DFT (r2SCAN) run on tetragonal copper magnesium tin sulfide (I-42m, #121) finished: electronic permittivity by r2SCAN = 7.68
DFT (r2SCAN) run on triclinic mercury(II) tellurite (P-1, #2) finished: electronic permittivity by r2SCAN = 4.76
DFT (r2SCAN) run on KZnAs (P63/mmc) finished: electronic permittivity by r2SCAN = 8.27
DFT (r2SCAN) run on tetragonal lithium scandate (I4_1/amd, #141) finished: electronic permittivity by r2SCAN = 3.94